## Al3Ir2La [P6/mmm], neutral Al-on-Ir antisite defect, supercell of 36 atoms
DFT (PBEsol) results
density of states within about 0.4 eV of the Fermi energy: 0.580 states/eV per atom

## Cu3La4O4S4 [Fmm2], neutral Cu monovacancy (site 2 of 2), supercell of 30 atoms
DFT (PBEsol) results
remark: doubtful: it relaxed to a cell whose proportions differ from the given one's by over 8%
density of states within about 0.4 eV of the Fermi energy: 0.459 states/eV per atom

## FeMn2Ni6Pd2Pt [P1]
r2SCAN+rVV10 results
density of states within about 0.4 eV of the Fermi energy: 0.531 states/eV per atom
degree of spin polarisation around E_F: -41.95 %
largest local magnetic moment (spin contribution): 3.844 μ_B

## HfIr6Si4 [P-6m2]
DFT-LDA results
density of states within about 0.4 eV of the Fermi energy: 0.386 states/eV per atom